DFT results

r²SCAN predicts that Co2Ir [C2/m] has a N(E_F) of 0.83 per eV per atom.
r²SCAN predicts that Ge2MgNi2 [I4/mmm] has a N(E_F) of 0.52 per eV per atom.
r²SCAN gives AgIn3Pd4Sr2 [P-4m2] a N(E_F) of 0.46 per eV per atom.
r²SCAN predicts that Hf3VZn8 [R3m] has a N(E_F) of 0.32 per eV per atom.
r²SCAN predicts that MoNb6Ta5 [Cmmm] has a N(E_F) of 1.24 per eV per atom.
r²SCAN gives IrNiTaZn [F-43m] a N(E_F) of 0.073 per eV per atom.
r²SCAN gives Cu2Mo3Se4 [P-1] a N(E_F) of 0.41 per eV per atom.
r²SCAN gives Ba4GaMg3 [P4/mmm] a N(E_F) of 0.78 per eV per atom.
r²SCAN predicts that Ga4Ge4La3 [Immm] has a N(E_F) of 0.44 per eV per atom.
r²SCAN gives thorium dodecaboride [Fm-3m] a N(E_F) of 0.12 per eV per atom.
r²SCAN gives Sc2RuSi2 [P4/mbm] a N(E_F) of 0.46 per eV per atom.
r²SCAN+rVV10 gives Mo2SeTe3 [Pm] a N(E_F) of 0.21 per eV per atom.